Computed values

Task: estimate the DFT (PBEsol) result for ScSbO₄ in P2₁/c.
Answer: unit-cell volume (Z = 2) 142.5 Å³

Task: estimate the r²SCAN+rVV10 result for CsSn2Cl5 in I4/mcm.
Answer: unit-cell volume (Z = 4) 961.3 Å³

Task: estimate the DFT (r2SCAN) result for Nb₃Sn in Pm3̄m.
Answer: unit-cell volume (4 atoms) 74.77 Å³

Q: What does DFT (r2SCAN) give for YAuO in P4/nmm?
A: The unit-cell volume (Z = 2) is 106.9 Å³.